DFT results

formula	space group	functional	shear modulus [GPa]	Young's modulus [GPa]	Poisson ratio	density [g/cm³]	hydrostatic bulk modulus [GPa]	universal anisotropy index
Ba3Ga2Al2	No. 71	DFT-r2SCAN	13.8	35.5	0.29	4.25	26.9	2.4